First-principles data

trigonal SiO2(01-11) with a trigonal SrMg2Bi2(0001) overlayer, lattice match 2; r2SCAN+rVV10 with HSE06 band edges; VBO (SrMg2Bi2 relative to SiO2): 5.31 eV; CBO (SrMg2Bi2 relative to SiO2): -1.99 eV
orthorhombic ScAlN2(010) [wurtzite (10-10)] with a pyrite-type PtAs2(110) overlayer; r2SCAN+rVV10 with HSE06 band edges; VBO (PtAs2 relative to ScAlN2): 1.96 eV
tetragonal CuInSe2(110) with a tetragonal ZnSnP2(110) overlayer; HSE06 (remark: not checked against measurements); VBO (ZnSnP2 relative to CuInSe2): -0.13 eV; CBO (ZnSnP2 relative to CuInSe2): 0.85 eV
orthorhombic Pb3O4(110) with a monoclinic Y2SiO5(10-1) overlayer; r2SCAN+rVV10 with HSE06 band edges; VBO (Y2SiO5 relative to Pb3O4): -1.59 eV; CBO (Y2SiO5 relative to Pb3O4): 3.23 eV